Q: What does HSE06 give for a Sr_{Hf}-Y_{Hf} pair in HfO4Zr in Pc (alloy in an ordered configuration) (remark: the host may rearrange around Sr_Hf(+1))?
A: The binding energy (positive if they attract) (Sr_Hf(+1) + Y_Hf(-1) → Sr_Hf–Y_Hf(0)) is 0.34 eV.

Q: What does HSE06 give for an As_{Si}-F_{i} pair in zinc-blende GeSi in F-43m (alloy in an ordered configuration) (remark: F_i can rearrange into a lower defect)?
A: The binding energy (positive if they attract) (Fermi level at mid-gap) is 0.35 eV, the binding energy (positive if they attract) (Fermi level at the conduction band's bottom) is 0.35 eV and the binding energy (positive if they attract) (between neutral defects) is 1.45 eV.

Task: estimate the HSE06 result for an In_{Zn}-Mg_{Zn} pair in wurtzite OZn in P6_3mc.
Answer: binding energy (positive if they attract) (Fermi level at the valence band's top) 0.00 eV, binding energy (positive if they attract) (Fermi level at mid-gap) 0.00 eV, binding energy (positive if they attract) (Fermi level at the conduction band's bottom) 0.00 eV and binding energy (positive if they attract) (between neutral defects) 0.00 eV

Task: estimate the PBE0 result for a Li_{Al}-Li_{Al} pair in wurtzite AlN in P6_3mc (remark: Li_Al–Li_Al can rearrange into a lower defect).
Answer: binding energy (positive if they attract) (Li_Al(-1) + Li_Al(0) → Li_Al–Li_Al(-1)) 0.46 eV, binding energy (positive if they attract) (Li_Al(-1) + Li_Al(-1) → Li_Al–Li_Al(-2)) -0.16 eV and binding energy (positive if they attract) (Li_Al(-2) + Li_Al(-1) → Li_Al–Li_Al(-3)) -0.55 eV

Q: What does HSE06 give for Si on Sb's site next to a vacancy of Ga in zinc-blende GaSb in F-43m (remark: Si_Sb–v_Ga can rearrange into a lower defect)?
A: The binding energy (positive if they attract) (Si_Sb(-1) + v_Ga(-1) + h⁺ → Si_Sb–v_Ga(-1)) is -0.05 eV, the binding energy (positive if they attract) (Si_Sb(-1) + v_Ga(-1) → Si_Sb–v_Ga(-2)) is -0.29 eV and the binding energy (positive if they attract) (Si_Sb(-1) + v_Ga(-2) → Si_Sb–v_Ga(-3)) is -0.62 eV.

Q: What does HSE06 give for a B_{Si}-F_{O} pair in zircon-type HfO4Si (remark: the host may rearrange around F_O(-1))?
A: The binding energy (positive if they attract) (B_Si(-1) + F_O(-1) → B_Si–F_O(-2)) is -0.35 eV.

Task: estimate the HSE06 result for C on O's site next to interstitial Li in alpha-quartz SiO2 in P3221 (remark: the host may rearrange around C_O–Li_i(+3); C_O–Li_i(+3) may not be converged).
Answer: binding energy (positive if they attract) (C_O(+2) + Li_i(+1) → C_O–Li_i(+3)) -1.68 eV

Q: What does r2SCAN give for a Hf_{La}-Y_{La} pair in hexagonal La2O3?
A: The binding energy (positive if they attract) (Hf_La(+1) + Y_La(0) → Hf_La–Y_La(+1)) is 0.17 eV.